Simulation summary

Calculations on Zn4(P2S6)3 (space group C2/m, no. 12) with r2SCAN+rVV10 yield a bulk-to-shear modulus ratio of 2.12, a longitudinal wave speed cL of 3.40 km/s, a transverse elastic wave velocity vt of 1.83 km/s, a mean sound velocity vm of 2.04 km/s, a Debye characteristic temperature of 216 K and a κL,min of 0.50 W/mK.
Calculations on Ba5In2 (space group Ibam, no. 72) with DFT (r2SCAN) (remark: metallic, and in good metals electrons carry most of the heat) yield a bulk-to-shear modulus ratio of 1.54, a longitudinal wave speed cL of 2.48 km/s, a transverse elastic wave velocity vt of 1.46 km/s, a mean sound velocity vm of 1.62 km/s, a Debye characteristic temperature of 135 K and a κL,min of 0.23 W/mK.
With DFT (r2SCAN), we obtain for Ca6GeO8 (space group Fm-3m, no. 225) a bulk-to-shear modulus ratio of 1.53, a longitudinal wave speed cL of 7.84 km/s, a transverse elastic wave velocity vt of 4.63 km/s, a mean sound velocity vm of 5.13 km/s, a Debye characteristic temperature of 636 K and a κL,min of 1.7 W/mK.
With r2SCAN+rVV10, we obtain for La5Sb4S (space group I4/m, no. 87) (remark: metallic, and in good metals electrons carry most of the heat) a bulk-to-shear modulus ratio of 1.74, a longitudinal wave speed cL of 4.20 km/s, a transverse elastic wave velocity vt of 2.40 km/s, a mean sound velocity vm of 2.66 km/s, a Debye characteristic temperature of 247 K and a κL,min of 0.49 W/mK.